With r²SCAN+rVV10 with HSE06 band edges, we obtain for a film of cubic GaSb (110) on half-Heusler ZrCoBi (110), coincidence cell 2 a ΔE_v (GaSb relative to ZrCoBi) of 0.526 eV and a ΔE_c (GaSb relative to ZrCoBi) of -0.155 eV. Calculations on an intermetallic GdCu4In(1 0 0) slab (space group F-43m, cubic) with r2SCAN yield a WF of 2.95 eV. With r2SCAN, we obtain for Ca7NbSi4O17F (space group Pc, monoclinic) a largest component of the Pockels tensor of 1.87 pm/V, a largest product of the cubed refractive index and the Pockels coefficient of 9.68 pm/V and a maximum electro-optic figure of merit n³r/ε (ε along the field) of 0.73 pm/V. Calculations on a N dopant on a Te site in 2H-MoTe2 with r²SCAN+rVV10 with HSE06 band edges yield an acceptor level (0/-) above E_v of 0.35 eV and an acceptor level (0/-) below E_c of 0.84 eV.